Simulation summary

Formula; Symmetry; Theory; Result
Ti₆Pd₅Cu; Immm; r2SCAN; "electrons per atom (filled shells, Ti 3d) 2.9; band centre from the Fermi level (filled shells, Ti 3d) -1.75 eV; electrons per atom (filled shells, Pd 4d) 9.2; band centre from the Fermi level (filled shells, Pd 4d) -3.86 eV; electrons per atom (filled shells, Cu 3d) 9.6; band centre from the Fermi level (filled shells, Cu 3d) -3.32 eV"
antiperovskite rubidium auride oxide; Pm3̄m; r²SCAN+rVV10; "electrons per atom (filled shells, Rb 4p) 6.0; band centre from the valence band top (filled shells, Rb 4p) -11.65 eV; electrons per atom (filled shells, Au 5d) 10; band centre from the valence band top (filled shells, Au 5d) -3.75 eV; electrons per atom (filled shells, O 2p) 5.4; band centre from the valence band top (filled shells, O 2p) -0.58 eV"
CaYPd₂Ga₂; P3̄m1; r2SCAN; "electrons per atom (filled shells, Y 4d) 2.0; band centre from the Fermi level (filled shells, Y 4d) -2.56 eV; electrons per atom (filled shells, Pd 4d) 9.3; band centre from the Fermi level (filled shells, Pd 4d) -3.28 eV; electrons per atom (filled shells, Ga 4s) 1.3; band centre from the Fermi level (filled shells, Ga 4s) -6.37 eV"
CrPt₉In₂; P4/mmm; r2SCAN; "electrons per atom (filled shells, Cr 3d) 4.8; band centre from the Fermi level (filled shells, Cr 3d) -2.21 eV; electrons per atom (filled shells, Pt 5d) 9.0; band centre from the Fermi level (filled shells, Pt 5d) -3.35 eV; electrons per atom (filled shells, In 5s) 1.2; band centre from the Fermi level (filled shells, In 5s) -6.53 eV"